DFT results

According to r2SCAN, Al<sub>9</sub>Cr<sub>2</sub>Ca [P6/mmm] has an absolute value of eQV_zz/h at the chromium nucleus of 4.31 MHz and a highest NQR transition frequency for Cr of 2.16 MHz.

According to r2SCAN, Al<sub>2</sub>CuAsSe<sub>2</sub> [I-4m2] has an absolute value of eQV_zz/h at the aluminum nucleus of 2.99 MHz, a highest NQR transition frequency for Al of 0.870 MHz, an As-site V<sub>zz</sub> of 0.88 ×10²¹ V/m², a (V<sub>xx</sub> − V<sub>yy</sub>)/V<sub>zz</sub> at the As site of 0.00, an absolute value of eQV_zz/h at the arsenic nucleus of 6.63 MHz and a highest NQR transition frequency for As of 3.32 MHz.

According to r2SCAN, WVNb [P4/nmm] has an absolute value of eQV_zz/h at the vanadium nucleus of 1.37 MHz, a highest NQR transition frequency for V of 0.294 MHz, a W-site V<sub>zz</sub> of 3.57 ×10²¹ V/m² and a (V<sub>xx</sub> − V<sub>yy</sub>)/V<sub>zz</sub> at the W site of 0.00.

According to r2SCAN+U+rVV10, CrNa<sub>2</sub>Br<sub>4</sub> [C2/m] has an absolute value of eQV_zz/h at the chromium nucleus of 21.3 MHz and a highest NQR transition frequency for Cr of 10.7 MHz.

According to r2SCAN, tetragonal CaMnRhAs₂ [No. 119] has an absolute value of eQV_zz/h at the manganese nucleus of 11.8 MHz, a highest NQR transition frequency for Mn of 3.50 MHz, a Rh-site V<sub>zz</sub> of 3.24 ×10²¹ V/m², a (V<sub>xx</sub> − V<sub>yy</sub>)/V<sub>zz</sub> at the Rh site of 0.31, an As-site V<sub>zz</sub> of -12.4 ×10²¹ V/m² and a (V<sub>xx</sub> − V<sub>yy</sub>)/V<sub>zz</sub> at the As site of 0.48.

At the r2SCAN+rVV10 level, SrB<sub>2</sub>Se<sub>6</sub> [Cmc2<sub>1</sub>] shows an absolute value of eQV_zz/h at the boron nucleus of 0.287 MHz and a highest NQR transition frequency for B of 0.159 MHz.

At the r2SCAN level, LaMgCoGa2 [P4/mmm] shows an absolute value of eQV_zz/h at the magnesium nucleus of 14.0 MHz, a highest NQR transition frequency for Mg of 4.21 MHz, a Co-site V<sub>zz</sub> of -2.15 ×10²¹ V/m², a (V<sub>xx</sub> − V<sub>yy</sub>)/V<sub>zz</sub> at the Co site of 0.00, an absolute value of eQV_zz/h at the cobalt nucleus of 21.8 MHz and a highest NQR transition frequency for Co of 4.67 MHz.

At the r2SCAN level, GaY<sub>8</sub>As<sub>3</sub>Se<sub>4</sub> [R-3m] shows an absolute value of eQV_zz/h at the arsenic nucleus of 10.8 MHz and a highest NQR transition frequency for As of 5.98 MHz.